Calculations on Na4Zn2FeCuF12 [Cm] with PBEsol (remark: doubtful: the cell and its end members may not have kept one structure) yield an alloy formation enthalpy from the Amm2 parent compounds Na<sub>2</sub>ZnFeF<sub>6</sub> and Na<sub>2</sub>ZnCuF<sub>6</sub> of -22.53 meV atom⁻¹.